Formula & Symmetry & Functional & Result \\
\hline
ZrTi$_{2}$Ru & #123 & DFT-r2SCAN & electric field gradient V$_{zz}$ at Zr -2.27 ×10²¹ V/m²; electric field gradient asymmetry η at the zirconium nucleus 0.00; magnitude of e²qQ/h at the Zr site 9.64 MHz; maximum zirconium nuclear quadrupole resonance (NQR) frequency 2.89 MHz; electric field gradient V$_{zz}$ at Ti 0.90 ×10²¹ V/m²; electric field gradient asymmetry η at the titanium nucleus 0.00 \\
Hf2Si3Se & Cmcm & r2SCAN+rVV10 & weighted surface energy of the Wulff shape 0.88 J/m2; area fraction of the dominant facet family in the Wulff shape 64 %; Wulff shape flatness 3.67; particle elongation (Gibbs–Wulff construction) 1.09; sphericity Ψ of the equilibrium particle shape 0.70; energy of formation for a particle 5 nanometres in size -0.696 eV per atom \\